- CaYGa in P63/mmc: r2SCAN real part of the dielectric function at 633 nm -1.4, imaginary part of the relative permittivity at 633 nm 20
- Ba2RhGa in R3m: r2SCAN+rVV10 crystal density 5.12 g/cm³
- non-crystalline Ge0.5Te0.21Se0.29: r2SCAN+rVV10 (remark: a learned potential made the glass) harmonic vibrational heat capacity per unit mass at 500 K 0.286 J/g·K, harmonic vibrational heat capacity per unit mass at 600 K 0.287 J/g·K
- BaIr2In9 in P6/mmm, neutral barium monovacancy, Ba-rich conditions: r2SCAN energy of formation with atoms fixed at their unrelaxed positions 2.40 eV, net moment change 0.0 Bohr magnetons